Computed values

Calculations on cubic InAgLi2 (space group F-43m, no. 216) with DFT-PBEsol yield a density of states within about 0.2 eV of the Fermi level of 0.319 states/eV per atom and a mean Fermi velocity of 10.44 10⁵ m/s. With mBEEF, we obtain for tetragonal Sn2IrRhBa (space group I-4m2, no. 119) (-1.2% biaxial strain in the (100) plane) a density of states within about 0.2 eV of the Fermi level of 0.365 states/eV per atom. Calculations on cubic GaZnZrCa (space group F-43m, no. 216) with SCAN+rVV10 yield a density of states within about 0.2 eV of the Fermi level of 0.764 states/eV per atom and a mean Fermi velocity of 3.652 10⁵ m/s. With r2SCAN+SOC, we obtain for tetragonal Ag5ZrLu4 (space group P4/mmm, no. 123) (+3.6% shear strain between [001] and [110]) a density of states within about 0.2 eV of the Fermi level of 0.754 states/eV per atom. With DFT-PBEsol, we obtain for monoclinic RuCa2SbO6 (space group C2/m, no. 12) a density of states within about 0.2 eV of the Fermi level of 0.438 states/eV per atom, a spin polarisation near the Fermi level of -89.76 % and a largest spin moment on one atom of 0.745 μB. Calculations on rhombohedral Ag2Sc2C (space group R-3m, no. 166) with DFT-PBEsol yield a density of states within about 0.2 eV of the Fermi level of 0.470 states/eV per atom, a shear modulus (Hill average) of 38.52 GPa, a Young's modulus (Hill average) of 101.9 GPa, an elastic constant C11 of 147.1 GPa, an elastic constant C12 of 68.11 GPa and an elastic constant C13 of 66.93 GPa. Calculations on delafossite PdCoO2 (space group R-3m) (+3.6% shear strain between [11-20] and [1-100]) with r2SCAN+rVV10 yield a density of states within about 0.2 eV of the Fermi level of 0.124 states/eV per atom, an energy relative to the unstrained cell of 3.962 meV/atom and a shear stress of 3.673 GPa. Calculations on an atomically thin sheet of monoclinic PdNbTe2 (space group P2_1/c, no. 14) (2 layers) with HISS yield a density of states within about 0.2 eV of the Fermi level of 0.198 states/eV per atom. With DFT-PBEsol, we obtain for V5Fe (space group Cmmm) a density of states within about 0.2 eV of the Fermi level of 0.997 states/eV per atom, a shear modulus (Hill average) of 54.51 GPa, a Young's modulus (Hill average) of 151.0 GPa, a Poisson's ratio (Hill average) of 0.385, a longitudinal speed of sound in a polycrystal of 6.450 km/s and a transverse speed of sound in a polycrystal of 2.790 km/s. With MS-B86bl, we obtain for a (10-10) film of Y3PSe2 (about 14 Å thick ({211} on the underlying cubic axes), with In for the outermost Y) a density of states within about 0.2 eV of the Fermi level of 0.207 states/eV per atom. With r2SCAN+rVV10, we obtain for cubic Cu7Rh (space group Fm-3m, no. 225) a density of states within about 0.2 eV of the Fermi level of 0.435 states/eV per atom. With r2SCAN+SOC, we obtain for the hexagonal TiCuGe (11-20) surface (space group P6_3mc, no. 186) (6.1 Å film) a density of states within about 0.2 eV of the Fermi level of 0.738 states/eV per atom. Experimentally, unstrained Mn3Ge (D0_22, I4/mmm) has an ordered moment of 1.9 μB (for Mn, 298 K, composition Mn3.4Ge, site II). Calculations on tetragonal Mn3Ge (space group I4/mmm, no. 139) (+0.5% biaxial strain in the (100) plane) with DFT (LDA) (remark: not the ground state) yield a density of states within about 0.2 eV of the Fermi level of 1.105 states/eV per atom, a mean Fermi velocity of 2.133 10⁵ m/s, a spin polarisation near the Fermi level of 9.00 % and a largest spin moment on one atom of 1.479 μB. Calculations on 1T-TiSe2 (space group P-3m1) (+3% shear strain between [1-100] and [0001]) with DFT (LDA) yield a density of states within about 0.2 eV of the Fermi level of 0.342 states/eV per atom and a mean Fermi velocity of 3.646 10⁵ m/s. Calculations on Nb5Cd (space group Cmmm) with DFT (LDA) yield a density of states within about 0.2 eV of the Fermi level of 0.893 states/eV per atom. With WC, we obtain for the hexagonal Al3PdMg3Ge2 (10-10) surface (space group P-62m, no. 189) (5.8 Å film) a density of states within about 0.2 eV of the Fermi level of 0.384 states/eV per atom.